Simulation summary

Formula; Space group; Case; Functional; max. power factor/τ (T = 300 K) [×10¹⁰ W/(m K² s)]; max. power factor/τ (T = 600 K) [×10¹⁰ W/(m K² s)]; max. power factor/τ (T = 900 K) [×10¹⁰ W/(m K² s)]
IrSbTe; P213; electrons in the conduction band; HSE06 + spin-orbit coupling; 4.9; 22; 48